First-principles data

crystal & space group & system & theory & remark & result \\
\hline
Ag5ZnAl & Cmcm & - & r²SCAN & - & plasma frequency 6.24 eV; rms Fermi velocity 9.37 ×10⁵ m/s; resistivity times mean free path 12.5 ×10⁻¹⁶ Ω m²; lowest plasma frequency 5.81 eV; highest plasma frequency 6.75 eV; resistivity times mean free path along best axis 10.8 ×10⁻¹⁶ Ω m² \\
InBN$_2$ & #115 & - & GGA-PBEsol & doubtful & mean electronic relative permittivity 8.267; long-wavelength refractive index (mean over directions) 2.875 \\
coesite (SiO$_2$) & #15 & arsenic substituting for silicon, site 8f at 0.22 0.41 0.46 & DD-RSH-CAM & - & transition level above valence band (+1/-1) 6.58 eV; transition level below conduction band (+1/-1) 3.93 eV \\
Cs2KLiTe2 & Ibam & - & r2SCAN+rVV10 shifted to the HSE06 gap & - & refractive index at 589 nm (along a) 2.19; refractive index at 589 nm (along b) 2.19; refractive index at 589 nm (along c) 2.17 \\